{"compound": "tetragonal strontium gallium oxide Sr₃Ga₂O₆", "space_group": "No. 139", "system": "point defect La_Sr, crystallographic site 2a located at 0, 0, 0", "method": "r2SCAN with HSE06 band edges", "(+/0) CTL above the VBM [eV]": 2.83, "(+/0) CTL below the CBM [eV]": 0.02}
{"compound": "tetragonal gallium titanium tantalum oxide GaTiTaO₆", "space_group": "No. 102", "system": "point defect Va_O", "method": "the study of a defect (r2SCAN, against HSE06's band edges, with one trapped carrier's self-interaction removed)", "oxygen vacancy formation energy (oxygen-poor limit, EF at midgap) [eV]": -0.62}
{"compound": "triclinic tantalum molybdenum selenide TaMo₄Se₁₀", "space_group": "No. 1", "system": "point defect W_Mo (site 3 of 4), 1 of 8 replaced", "method": "rVV10", "average DOS within approximately ±0.4 eV of the Fermi level [states/eV per atom]": 0.374}
{"compound": "C22H26O6S", "space_group": "Amm2", "method": "r2SCAN+rVV10", "E_hull [meV/atom]": 238, "E_coh per atom [eV/atom]": 4.75, "mass per unit volume [g/cm³]": 1.31}